Sc$_{5}$Mg$_{2}$Co$_{2}$Pd [P4/mbm] by r2SCAN => hull distance 92 meV/atom, E$_{coh}$ 3.98 eV/atom, density of states at the Fermi energy 0.68 per eV per atom, γ$_{band}$ 16.1 mJ/(mol K²), density 4.23 g/cc
BaMn$_{3}$Ge$_{2}$ [P6$_{3}$/mmc] by r2SCAN => hull distance 38 meV/atom, E$_{coh}$ 3.62 eV/atom, density of states at the Fermi energy 0.34 per eV per atom, γ$_{band}$ 4.74 mJ/(mol K²), density 5.77 g/cc
HfTiSb [P4/nmm] by PBEsol+DMFT => Sommerfeld coefficient γ 4.959 mJ/(mol K²)
K$_{2}$TlS$_{2}$ [Cmc2$_{1}$] by r²SCAN+rVV10 => hull distance 61 meV/atom, E$_{coh}$ 3.02 eV/atom, density of states at the Fermi energy 0.13 per eV per atom, γ$_{band}$ 1.50 mJ/(mol K²), density 3.95 g/cc, formation energy per atom including spin-orbit coupling -0.937 eV/atom
amorphous S$_{0.53}$Te$_{0.27}$Si$_{0.2}$ by r²SCAN+rVV10 (remark: a learned potential made the glass) => vibrational entropy at 300 K 4.05 k_B per atom, zero point energy E$_{ZP}$ 43.3 meV/atom
V$_{2}$WAl [P4/mmm] by r2SCAN => E$_{coh}$ 5.41 eV/atom, density of states at the Fermi energy 0.56 per eV per atom, γ$_{band}$ 5.32 mJ/(mol K²), density 8.91 g/cc, formation energy per atom including spin-orbit coupling -0.172 eV/atom
BaRh$_{3}$ [R-3m] by r2SCAN => E$_{coh}$ 4.66 eV/atom, density of states at the Fermi energy 1.05 per eV per atom, γ$_{band}$ 9.88 mJ/(mol K²), density 9.58 g/cc
Y2FeIrO7 [Imma] by r²SCAN+U => hull distance 0.0 meV/atom, density of states at the Fermi energy 0.09 per eV per atom, γ$_{band}$ 2.2 mJ/(mol K²), density 6.84 g/cc, formation energy per atom including spin-orbit coupling -2.530 eV/atom
YRu$_{2}$Ge$_{2}$ [I4/mmm] by r2SCAN => heat capacity at 50 K and constant volume 32.5 J/(mol K), heat capacity at 100 K and constant volume 74.5 J/(mol K), heat capacity at 200 K and constant volume 107.0 J/(mol K), heat capacity at 298 K and constant volume 116.0 J/(mol K), heat capacity at 600 K and constant volume 122.5 J/(mol K), heat capacity at 1000 K and constant volume 124.0 J/(mol K)
YPdZn4 [F-43m] by r2SCAN => hull distance 92 meV/atom, E$_{coh}$ 2.77 eV/atom, density of states at the Fermi energy 0.65 per eV per atom, γ$_{band}$ 9.18 mJ/(mol K²), density 7.83 g/cc
CaYMgGa [F-43m] by r2SCAN => hull distance 114 meV/atom, E$_{coh}$ 3.01 eV/atom, density of states at the Fermi energy 0.40 per eV per atom, γ$_{band}$ 3.80 mJ/(mol K²), density 3.64 g/cc
Sr$_{2}$Ag$_{2}$BiAs [P-6m2] by r²SCAN+rVV10 => hull distance 36 meV/atom, E$_{coh}$ 3.42 eV/atom, density of states at the Fermi energy 0.017 per eV per atom, γ$_{band}$ 0.24 mJ/(mol K²), density 6.90 g/cc, formation energy per atom including spin-orbit coupling -0.772 eV/atom
NiS$_{2}$ [P2$_{1}$/c] by PBEsol+DMFT => Sommerfeld coefficient γ 2.532 mJ/(mol K²)
Mg$_{2}$Pt$_{4}$Ga$_{3}$ [Cmce] by r2SCAN => hull distance 21 meV/atom, E$_{coh}$ 4.61 eV/atom, density of states at the Fermi energy 0.31 per eV per atom, γ$_{band}$ 6.66 mJ/(mol K²), density 11.59 g/cc, formation energy per atom including spin-orbit coupling -0.729 eV/atom
Hf2PdIn [P4/mmm], on the lattice of Hf2CuIn by PBEsol+DMFT => Sommerfeld coefficient γ 7.404 mJ/(mol K²)
Cu$_{2}$RhSe$_{2}$S [C2/m] by r2SCAN => hull distance 107 meV/atom, E$_{coh}$ 3.83 eV/atom, density of states at the Fermi energy 0.51 per eV per atom, γ$_{band}$ 7.20 mJ/(mol K²), density 6.35 g/cc
amorphous Co$_{0.6}$P$_{0.2}$Zr$_{0.15}$B$_{0.05}$ by r2SCAN (remark: a learned potential made the glass) => vibrational entropy at 300 K 3.26 k_B per atom, zero point energy E$_{ZP}$ 43.3 meV/atom
CrTe$_{5}$ [P2/m] by r²SCAN+rVV10 => hull distance 50 meV/atom, E$_{coh}$ 2.85 eV/atom, density of states at the Fermi energy 0.22 per eV per atom, γ$_{band}$ 3.12 mJ/(mol K²), density 6.54 g/cc, formation energy per atom including spin-orbit coupling -0.139 eV/atom
Ac$_{2}$CuO$_{4}$ [I4/mmm] by r²SCAN+U, harmonic, at constant volume => r2SCAN+U harmonic constant-volume heat capacity at 298 K 151.9 J/(mol K)
amorphous Si92Ca8 oxynitride with 28% N by r²SCAN+rVV10 (remark: a learned potential made the glass) => vibrational entropy at 300 K 1.58 k_B per atom, zero point energy E$_{ZP}$ 104 meV/atom
Pb$_{2}$AlTaO$_{6}$ [Fm-3m] by PBEsol => lowest ω$_{opt}$(Γ) (< 0 if imaginary) 12.03 cm-1, direction-averaged CLTE at 300 K 14.13 ppm/K, mean Gruneisen parameter ⟨γ⟩ (300 K) 2.888, isobaric heat capacity at 300 K 207.9 J/(mol K), entropy at 298.15 K 264.5 J/(mol K), average high-frequency dielectric constant 6.582
PuIn$_{3}$ [Pm-3m] by r2SCAN => hull distance 0.0 meV/atom, E$_{coh}$ 3.04 eV/atom, density of states at the Fermi energy 0.69 per eV per atom, γ$_{band}$ 6.56 mJ/(mol K²), density 9.72 g/cc, formation energy per atom including spin-orbit coupling -0.416 eV/atom [lab value: density = 9.9 g/cm³ (partially ordered AuCu3 type, X-ray)]
TiTa3Ru4 [Pmmm] by r2SCAN => hull distance 69 meV/atom, E$_{coh}$ 7.18 eV/atom, density of states at the Fermi energy 0.86 per eV per atom, γ$_{band}$ 16.16 mJ/(mol K²), density 13.4 g/cc, formation energy per atom including spin-orbit coupling -0.472 eV/atom
YPd3Au2 [Cmmm] by r2SCAN => hull distance 0.0 meV/atom, E$_{coh}$ 4.53 eV/atom, density of states at the Fermi energy 0.29 per eV per atom, γ$_{band}$ 4.08 mJ/(mol K²), density 12.81 g/cc, formation energy per atom including spin-orbit coupling -0.649 eV/atom